Computed values

K2NiWO2(PO4)2 in P41212 / r2SCAN+U / V_zz(K): -3.21 ×10²¹ V/m² / η of the EFG at K: 0.58 / absolute value of eQV_zz/h at the potassium nucleus: 4.68 MHz / highest nuclear quadrupole resonance frequency of potassium: 2.46 MHz / V_zz(Ni): 2.15 ×10²¹ V/m² / η of the EFG at Ni: 0.13
WTa₂ in I4/mmm, No. 139, (001) face, t_film = 14.6 Å / HSE06 / vacuum work function: 3.97 eV
amorphous 86.9In₂O₃-13.1SiO₂ (mol%) / r2SCAN+rVV10 (remark: a learned potential made the glass) / specific mass: 6.58 g/cm3
PbSrAs in Cmcm, No. 63 / MS-B86bl / density of states N(E) averaged over approximately E_F ± 0.2 eV: 0.357 states/eV per atom
Au3Bi2Sb in Cmcm / r2SCAN+rVV10 / resistivity–mean free path product along the worst axis: 12.5 ×10⁻¹⁶ Ω m²
Sr3Cu2O5 in Immm / r2SCAN / vibrational free energy F_vib at T = 50 K: 49 meV per atom / vibrational free energy F_vib at T = 100 K: 47 meV per atom / vibrational free energy F_vib at T = 200 K: 36 meV per atom / vibrational free energy F_vib at T = 298 K: 15 meV per atom / vibrational free energy F_vib at T = 600 K: -87 meV per atom / vibrational free energy F_vib at T = 1000 K: -280 meV per atom
ZrTa4Nb in P-3m1 / r2SCAN / imaginary part of the interband dielectric function at 3 eV: 15 / imaginary part of the interband dielectric function at 5 eV: 19
CuMg6ZnO8 in P4/mmm / r2SCAN+U / critical temperature for antiferromagnetic order: 6.7 K / T_MF: 11 K / Θ_CW: -20 K / width of the magnon spectrum: 8.2 meV / largest spin-wave velocity: 5.2 km/s / lowest magnon propagation speed: 2.2 km/s